Within r2SCAN, trigonal ordered Hf0.5Zr1.5In (P-3m1, trigonal) is found to have a calculated density of 8.511 g/cc, an avg. NN distance rNN of 2.948 Å, a lattice constant a of 5.046 Å, a c lattice constant of 6.034 Å, a Zr–neighbour distance averaged over the 11 closest atoms of 3.166 Å and a Hf–neighbour distance averaged over the 11 closest atoms of 3.229 Å.
orthorhombic PuHgKS3 (Cmcm, orthorhombic) was studied in r²SCAN+rVV10, where its calculated direct band gap equals 0.75 eV and its calculated band gap in the presence of spin-orbit coupling equals 0.61 eV.